DFT results

| Compound | Space group | Method | Photon energy at which the direct absorption coefficient reaches 1 μm⁻¹ [eV] | Theoretical onset–gap separation (E_onset − E_gap) [eV] | Photon energy at which the direct absorption coefficient reaches 10 μm⁻¹ [eV] | Direct absorption coefficient at 589 nm [per μm] | Ideal solar cell efficiency for a 0.5 μm thick absorber with direct absorption only [%] |
|---|---|---|---|---|---|---|---|
| KUSiO5 | C2/c | r²SCAN+U shifted to the HSE06 gap | 4.94 | 1.01 | 5.18 | 0.00 | 0.0 |